First-principles data

WC run on LaIr2B2C (space group I4/mmm) finished: unit-cell volume (Z = 2) = 155.5 Å³
PBE run on Sn6Mn6V (space group P6/mmm, no. 191) finished: unit-cell volume (13 atoms) = 224.5 Å³
r²SCAN run on ZnMg2Te3 (space group Cc, no. 9) finished: unit-cell volume = 768.0 Å³, number of formula units Z = 4
r²SCAN run on La4Ta11VO36 (space group P1) finished: unit-cell volume (Z = 1) = 627.1 Å³
r²SCAN run on TaTlS3 (space group Pnma, no. 62) finished: unit-cell volume = 474.8 Å³, number of atoms in the cell = 20
AM05 run on InCuAgIr (space group Pmmm, no. 47) finished: unit-cell volume = 61.28 Å³, number of formula units Z = 1
PET-OMat-S (machine-learned potential) run on CoFeB2 (space group P21/m, no. 11) finished: unit-cell volume = 62.76 Å³, number of atoms in the cell = 8
MACE-MPA-0 (machine-learned potential) run on Ba3GeO4 (space group P4/mmm) finished: unit-cell volume = 160.3 Å³, number of atoms in the cell = 8
MS1 run on Al4CoPt2 (space group P4/mmm, no. 123) finished: unit-cell volume (7 atoms) = 104.0 Å³
r²SCAN+rVV10 run on double perovskite Ba2ScTaO6 (space group Fm-3m) finished: unit-cell volume = 553.7 Å³, number of formula units Z = 4
r²SCAN run on Pd9Ta2Mg (space group I4/mmm, no. 139) finished: unit-cell volume (24 atoms) = 367.0 Å³
PET-OMAD-S (machine-learned potential) run on ZrTiGe2Si2 (space group C2) finished: unit-cell volume = 190.3 Å³, number of formula units Z = 2
LAK run on GaVO4 (space group F-43m) finished: unit-cell volume (24 atoms) = 550.7 Å³, volume per atom = 22.95 Å³
PBEsol+D3 run on CaNaAs (space group F-43m, no. 216) finished: unit-cell volume (12 atoms) = 319.5 Å³
r²SCAN run on Mo5CrTbS8 (space group P1, no. 1) finished: unit-cell volume = 276.1 Å³, number of atoms in the cell = 15
LDA run on Ca4PBiCl2 (space group P2/m, no. 10) finished: unit-cell volume = 208.7 Å³, number of atoms in the cell = 8
PBEsol run on CaF2-type Al2Pt finished: unit-cell volume (12 atoms) = 204.5 Å³
r²SCAN run on InPd2Sr2 (space group C2/c, no. 15) finished: unit-cell volume (20 atoms) = 514.0 Å³, volume per atom = 25.70 Å³
r²SCAN+rVV10 run on BiSn2Al (space group P3m1, no. 156) finished: unit-cell volume (4 atoms) = 134.2 Å³
PET-OMat-S (machine-learned potential) run on C (space group Fd-3m, no. 227) finished: unit-cell volume (8 atoms) = 45.64 Å³
PBEsol run on GeSb2S4 (space group I-4m2, no. 119) finished: unit-cell volume = 314.0 Å³, number of formula units Z = 2
PBEsol run on NiCoCaSi2 (space group I-4m2, no. 119) finished: unit-cell volume (Z = 2) = 146.5 Å³
HSE06 run on Lu3TaV7SiO24 (space group P1) finished: unit-cell volume (36 atoms) = 421.2 Å³
LDA run on Ga3Ni4Ge4 (space group R3m, no. 160) finished: unit-cell volume (hexagonal axes, 33 atoms) = 459.7 Å³, volume per atom = 13.93 Å³
PBE run on B2 AlNi finished: unit-cell volume = 24.31 Å³, number of formula units Z = 1
PET-OMAD-S (machine-learned potential) run on YAl5N6 (space group P4/mmm, no. 123) finished: unit-cell volume (12 atoms) = 115.4 Å³
PBEsol run on SrBaTe2 (space group P4/mmm, no. 123) finished: unit-cell volume (4 atoms) = 156.8 Å³
PBE run on Zn3Fe4VC (space group P4/mmm, no. 123) finished: unit-cell volume (9 atoms) = 106.5 Å³
PBE+D3(BJ) run on MoWP2Br2 (space group P-6m2, no. 187) finished: unit-cell volume = 105.7 Å³, number of formula units Z = 1
GFN1-xTB (tight binding) run on Sn3Si2 (space group Imma, no. 74) finished: unit-cell volume (20 atoms) = 568.5 Å³
PBEsol run on VHfN2 (space group P-6m2, no. 187) finished: unit-cell volume (4 atoms) = 39.49 Å³
MACE-MPA-0 (machine-learned potential) run on NiPdFe (space group Imm2, no. 44) finished: unit-cell volume = 78.20 Å³, number of atoms in the cell = 6